| formula | space group | method | remark | result |
|---|---|---|---|---|
| ferroelectric orthorhombic HfO₂ | - | PET-MAD-S 1.6+D3(BJ) (machine-learned potential) | - | cell volume V (Z = 4) 132.8 Å³ |
| cubic PdHf₆Sb | Pm3̄, no. 200 | HISS | - | cell volume V 166.3 Å³; number of atoms in the cell 8; volume per atom 20.79 Å³ |
| triclinic Ru₆Bi₄O₁₉ | P1, no. 1 | r2SCAN | - | cell volume V (29 atoms) 362.2 Å³ |
| triclinic C₂H₄FNS | P1̄, no. 2 | r²SCAN+D3(BJ) | doubtful | cell volume V (Z = 2) 196.0 Å³ |
| tetragonal NbScO₄ | P4̄m2, no. 115 | MACE-MPA-0 (machine-learned potential) | - | cell volume V 65.29 Å³; number of atoms in the cell 6 |
| rhombohedral Li₂NaPBr₆ | R3̄, no. 148 | PET-OMat-S (machine-learned potential) | - | cell volume V (hexagonal axes) 820.5 Å³; number of formula units Z 3 |
| triclinic AgK₂BSe₄ | P1̄, no. 2 | r²SCAN+rVV10 | - | cell volume V (Z = 2) 457.3 Å³ |
| RbKPtTe2 | Imm2 | HSE06 | - | cell volume V 343.9 Å³; number of atoms in the cell 10; volume per atom 34.39 Å³ |
| trigonal Al₂ZnGeO₆ | P3̄m1, no. 164 | r²SCAN+D3(BJ) | - | cell volume V (10 atoms) 104.5 Å³; volume per atom 10.45 Å³ |
| matlockite-type BaFCl | - | LDA | - | cell volume V 130.4 Å³; number of atoms in the cell 6 |
| tetragonal AlLa₂CaO | P4/mmm, no. 123 | PBEsol | - | cell volume V 118.4 Å³; number of formula units Z 1; volume per atom 23.67 Å³ |
| rhombohedral Al₃CoTa₂ | R3̄m, no. 166 | LDA | - | cell volume V (hexagonal axes, Z = 3) 254.1 Å³ |
| trigonal AlGaInN₃ | P3m1, no. 156 | PET-MAD-S 1.6 (machine-learned potential) | - | cell volume V 148.8 Å³; number of atoms in the cell 12 |
| cubic In₅Al₃Ni₄ | P4̄3m, no. 215 | PBEsol | - | cell volume V 211.2 Å³; number of formula units Z 1 |
| Ti3Zn2Cd | Cmmm | r2SCAN | - | cell volume V (Z = 2) 197.6 Å³ |
| tetragonal SnBiBaF₇ | P4/nmm, no. 129 | r2SCAN | - | cell volume V (Z = 2) 305.0 Å³ |